DFT results

Crystal & Symmetry & Method & Unit cell volume (10 atoms) [Å³] \\
\hline
tetragonal Ta₃Au₂ & I4/mmm & MACE-MPA-0 (machine-learned potential) & 177.8 \\